| Crystal | Functional | Valence band step from RbLaSe2 to CaI2 [eV] | Conduction band step from RbLaSe2 to CaI2 [eV] |
|---|---|---|---|
| R-3m RbLaSe2 (0001) covered by P-3m1 CaI2 (0001) | r2SCAN+rVV10 with HSE06 band edges | -3.69 | -2.29 |